Simulation summary

When Y$_{3}$Mg$_{3}$PdCuAu in P-6, No. 174 is calculated with r2SCAN, the bulk modulus is 72 GPa.
When Rb2Li2GeO4 in C2/m is calculated with optB88-vdW, the hole mass (harmonic mean over directions) is 2.080 m_e.